First-principles data

1. tetragonal CsPb2Br5 (I4/mcm): BEEF-vdW isotropic shear modulus 6.95 GPa, tensile modulus (isotropic) 17.4 GPa, isotropic transverse contraction ratio 0.254, elastic stiffness coefficient c11 23.2 GPa, elastic stiffness coefficient c12 15.5 GPa, elastic stiffness coefficient c13 5.8 GPa